First-principles data

In<sub>2</sub>SiS (R-3m, #166)
functional: DFT-HSE06
volume of the unit cell (hexagonal axes): 261.1 Å³
number of formula units Z: 3

La4Si2I (R-3m)
functional: r2SCAN+rVV10
volume of the unit cell (hexagonal axes): 720.3 Å³
number of formula units Z: 3

Cd3HgSSe3 (Pm)
functional: DFT-PBEsol
volume of the unit cell: 220.3 Å³
number of atoms in the cell: 8
volume per atom: 27.54 Å³

BaLaMgTaO6 (I-4)
functional: DFT-r2SCAN
volume of the unit cell (20 atoms): 262.2 Å³

CrSi2-type niobium digermanide
functional: DFT-r2SCAN
volume of the unit cell: 145.5 Å³
number of formula units Z: 3

potassium hexaboride (Pm-3m, #221)
functional: DFT-HSE06
volume of the unit cell (Z = 1): 74.34 Å³
volume per atom: 10.62 Å³

quartz (silicon(IV) oxide) (P3<sub>1</sub>21, #152)
functional: DFT-PBEsol
volume of the unit cell: 116.1 Å³
number of atoms in the cell: 9
volume per atom: 12.90 Å³

tetragonal scheelite bismuth vanadium tetraoxide (I4<sub>1</sub>/a, #88)
functional: TM
volume of the unit cell (24 atoms): 305.9 Å³

AlIn<sub>3</sub>AsP<sub>3</sub> (Pmm2, #25)
functional: DFT-PBEsol
volume of the unit cell (8 atoms): 197.4 Å³
volume per atom: 24.67 Å³

AuPd<sub>3</sub> (Cmmm, #65)
functional: DFT (LDA)
volume of the unit cell: 118.8 Å³
number of atoms in the cell: 8
volume per atom: 14.85 Å³

LaAl (Cmcm)
functional: LAK
volume of the unit cell: 443.0 Å³
number of formula units Z: 8

BiPSe<sub>4</sub> (Cmcm, #63)
functional: DFT-PBEsol
volume of the unit cell: 691.6 Å³
number of atoms in the cell: 24
volume per atom: 28.82 Å³

LiTlY2Cl8 (P2/m)
functional: r2SCAN+rVV10
volume of the unit cell (Z = 1): 335.8 Å³

C<sub>4</sub>H<sub>11</sub>BBrF<sub>4</sub>N (P2<sub>1</sub>/m, #11)
functional: r2SCAN+rVV10
volume of the unit cell (Z = 2): 394.7 Å³

Sb<sub>2</sub>SiTe<sub>4</sub> (R-3m, #166)
functional: vdW-DF-cx
volume of the unit cell (hexagonal axes): 620.8 Å³
number of formula units Z: 3

Pt<sub>4</sub>SrP<sub>6</sub> (C2/c, #15)
functional: DFT-r2SCAN
volume of the unit cell (44 atoms): 764.7 Å³